Computed values

Formula, Space group, Functional, Result
triclinic Mg₄Zn₄Te₃Se₅, P1, PBEsol, unit cell volume 423.6 Å³; number of formula units Z 1
orthorhombic Ti₄LiCu, Cmmm, r2SCAN, unit cell volume 188.4 Å³; number of atoms in the cell 12
orthorhombic KLaSb, Imm2, PBEsol, conventional cell volume (Z = 4) 417.2 Å³
cubic ScPd₂Cd, Fm3̄m, r2SCAN, unit cell volume 275.7 Å³; number of formula units Z 4; volume per atom 17.23 Å³
rhombohedral LiIrO₃, R3c, PBEsol, "unit cell volume (hexagonal axes, 30 atoms) 287.1 Å³; volume per atom 9.570 Å³"
NaCl-type SnP, -, revTPSS, unit cell volume (8 atoms) 169.7 Å³; volume per atom 21.21 Å³
SnBrI, Pnma, r2SCAN+rVV10, unit cell volume 410.7 Å³; number of atoms in the cell 12
tetragonal Mg₂AgAlS₄, I4̄2m, PBEsol, conventional cell volume (Z = 2) 345.8 Å³; volume per atom 21.61 Å³
monoclinic In₆AlN₇, C2/m, PBE, unit cell volume 348.2 Å³; number of atoms in the cell 28
Lu5Ge3, P63/mcm, r2SCAN+D3, conventional cell volume (Z = 2) 358.4 Å³
monoclinic Cs₃ScICl₅, C2/c, r2SCAN+rVV10, cell volume (80 atoms) 2800 Å³
tetragonal LiAlS₂, I4̄2d, PBEsol, cell volume 315.7 Å³; number of formula units Z 4; volume per atom 19.73 Å³
tetragonal ZrTiFe₂Ir₂In₂, P4̄m2, PBEsol, unit-cell volume 121.6 Å³; number of formula units Z 1
tetragonal Ni₃Fe, I4/mmm, CHGNet 0.3.0 (machine-learned potential), volume of the conventional unit cell (8 atoms) 87.61 Å³; volume per atom 10.95 Å³
YVO4, I41/amd, r2SCAN, conventional cell volume 319.4 Å³; number of formula units Z 4
trigonal RbCdGaBr₆, P312, r2SCAN, volume of the unit cell 317.7 Å³; number of atoms in the cell 9